formula  space group  functional  remark  result
LaYO₃ (lanthanum yttrium oxide)  P3̄m1, trigonal  MACE-MPA-0 (machine-learned potential)  -  unit cell volume 151.7 Å³; number of atoms in the cell 10
Sc₃InAlN₅ (scandium indium aluminum nitride)  R3m, rhombohedral  r2SCAN meta-GGA  -  unit cell volume (hexagonal axes) 332.3 Å³; number of formula units Z 3; volume per atom 11.08 Å³
Mn-Ru-Ga compound MnRuGa  I4̄m2, tetragonal  r2SCAN meta-GGA  -  unit cell volume 98.70 Å³; number of formula units Z 2
Co₃PdSe₈ (cobalt palladium selenide)  C2/m, monoclinic  r²SCAN+rVV10  -  unit cell volume 438.0 Å³; number of formula units Z 2
Cr-Mn-Ni compound CrMn₂Ni  Fm3̄m, cubic  GGA-PBEsol  doubtful  unit cell volume (16 atoms) 180.0 Å³
Sc₂TaNbGe₂ (scandium tantalum niobium germanide)  P4̄m2, tetragonal  HSE06 hybrid DFT  -  unit cell volume (6 atoms) 113.6 Å³
SrN₂O₆  Pa3̄, cubic  GGA-PBE  -  unit cell volume 497.5 Å³; number of atoms in the cell 36; volume per atom 13.82 Å³
CrBC  R3̄m, rhombohedral  vdW-DF-cx  -  unit cell volume (hexagonal axes) 137.7 Å³; number of formula units Z 6
Mg-Rh-Zn-Ga compound MgRhZnGa  F4̄3m, cubic  r2SCAN meta-GGA  -  unit cell volume 233.8 Å³; number of atoms in the cell 16
Sr-Au-Sn-Bi compound Sr₃AuSn₃Bi₂  P6̄2m, hexagonal  r²SCAN+rVV10  -  unit cell volume 274.5 Å³; number of formula units Z 1
Mg-Rh-Cu compound MgRhCu₂  I4/mmm, tetragonal  TPSS  -  unit cell volume (Z = 2) 107.9 Å³
ZrBaO₂Se  P4/mmm, tetragonal  GGA-PBEsol  -  unit cell volume (Z = 1) 96.30 Å³
Mg3BN3  P63/mmc  vdW-DF2  -  unit cell volume (14 atoms) 179.9 Å³
Zr6Hg6C5  P-3m1  r2SCAN meta-GGA  -  unit cell volume 296.6 Å³; number of formula units Z 1
GaAl₃Ru₄Mn₄Nb₄  P4̄3m, cubic  MACE-MPA-0 (machine-learned potential)  -  unit cell volume (16 atoms) 231.3 Å³; volume per atom 14.46 Å³
Pt-Ni-Au compound Pt₃Ni₂Au  P4/mmm, tetragonal  GGA-PBEsol  -  unit cell volume 83.35 Å³; number of formula units Z 1; volume per atom 13.89 Å³
RhTe  Fm-3m  r2SCAN meta-GGA  -  unit cell volume (8 atoms) 161.8 Å³; volume per atom 20.22 Å³
TiTa7Fe4Ir6Sn8  P-4m2  r2SCAN meta-GGA  -  unit cell volume 473.5 Å³; number of formula units Z 1; volume per atom 18.21 Å³
GePb₄C₄Sn  I4̄, tetragonal  r2SCAN meta-GGA  -  unit cell volume 403.9 Å³; number of formula units Z 2
KMo₂AgC₂ (potassium molybdenum silver carbide)  P6̄m2, hexagonal  GGA-PBEsol  -  unit cell volume 90.49 Å³; number of formula units Z 1
Sc-Co-Zn compound ScCo₄Zn  F4̄3m, cubic  HSE06 hybrid DFT  -  unit cell volume (Z = 4) 332.1 Å³
BaZnO₂ (barium zinc oxide)  P3₁21, trigonal  optB86b-vdW  -  unit cell volume (Z = 3) 201.9 Å³
CaCrO₄ (calcium chromium oxide)  I4₁/amd, tetragonal  GGA-PBE  -  unit cell volume 339.1 Å³; number of atoms in the cell 24
CdBeSeTe  R3m  HSE06 hybrid DFT  -  unit cell volume (hexagonal axes) 307.4 Å³; number of atoms in the cell 12
V-Ni-Au compound V₂NiAu  P4/mmm, tetragonal  r2SCAN meta-GGA  -  unit cell volume (Z = 1) 54.56 Å³
Hf2InN  P63/mmc  MS-B86bl  -  unit cell volume 133.0 Å³; number of atoms in the cell 8; volume per atom 16.63 Å³
Cd7SSe2Te4  Cm  SevenNet-0 (machine-learned potential)  -  unit cell volume 921.1 Å³; number of formula units Z 2
Pb₃WO₆ (lead tungsten oxide)  R3, rhombohedral  r2SCAN meta-GGA  -  unit cell volume (hexagonal axes, 30 atoms) 477.3 Å³
ZrNi₂B₂ (zirconium nickel boride)  I4/mmm, tetragonal  MACE-MPA-0 (machine-learned potential)  -  unit cell volume 105.0 Å³; number of formula units Z 2; volume per atom 10.50 Å³
Eu₂Au₅C₄ (europium gold carbide)  Fmmm, orthorhombic  PBE+U  -  unit cell volume 743.2 Å³; number of formula units Z 4
YAg2  I4/mmm  HSE06+D3  -  unit cell volume 121.0 Å³; number of atoms in the cell 6
Ni-Pd-Cu compound Ni₂Pd₈Cu  C2/m, monoclinic  r2SCAN meta-GGA  -  unit cell volume (Z = 2) 309.1 Å³; volume per atom 14.05 Å³